Calculated properties

According to PET-OMat-S (machine-learned potential), Sr2Au2PBi (Amm2) has a unit-cell volume of 329.8 Å³ and a number of formula units Z of 2.